Crystal; Space group; Theory; Result
Hf3Ag2; I4/mmm; r²SCAN; "ħω_p (intraband, unscreened) 3.95 eV; minimum Drude plasma frequency over polarization directions 3.01 eV; lowest plasmon energy 12.61 eV; solar energy absorption of an opaque layer 44 %; light transmittance τv of a 10 nm layer 21 %; energy width ΔE of the hyperbolic window 0.00 eV"
ZnCuPtRh; F-43m; r²SCAN; "ħω_p (intraband, unscreened) 6.07 eV; lowest plasmon energy 17.83 eV; −ε′/ε″ (633 nm) 0.19; solar energy absorption of an opaque layer 37 %; light transmittance τv of a 10 nm layer 24 %; mean interband ε″ (800–2500 nm) 25"